Simulation summary

* dysprosium scandium aluminum sulfide Dy3ScAlS7 (space group P63): r²SCAN+rVV10 K0 62 GPa
* YSbO3 (space group R3m): r2SCAN K0 71 GPa
* CuAu-ordered In0.5Ga0.5Sb (space group P-4m2): r2SCAN K0 48 GPa
* Hf4RuIr3 intermetallic (space group I4/mmm): r2SCAN K0 197 GPa
* RbPSe3 (space group P3121): r²SCAN+rVV10 K0 18 GPa
* Tb3Al (space group Pm-3m): r2SCAN K0 51 GPa
* BiCdS2Br (space group C2/m): r2SCAN K0 39 GPa
* Mg13Ir3 (space group R-3c): r2SCAN K0 65 GPa
* BiRhGeO6 (space group P-31c): r2SCAN K0 132 GPa
* platinum gallium silicide Pt3GaSi5 (space group Imm2): r2SCAN K0 165 GPa
* Nb11Ta intermetallic (space group Cmmm): PBEsol K0 184 GPa
* Mg4TaPd5 intermetallic (space group P4/mmm): r2SCAN K0 120 GPa
* VCo2Ni8 intermetallic (space group C2/m): r2SCAN K0 220 GPa
* Ba3(PSe4)(PO4) (space group P-1): r2SCAN K0 36 GPa
* zirconium tin antimonide Zr5Sn3Sb (space group P63/mcm): r2SCAN K0 111 GPa
* barium chromium oxide Ba3CrO6 (space group R-3): r2SCAN K0 85 GPa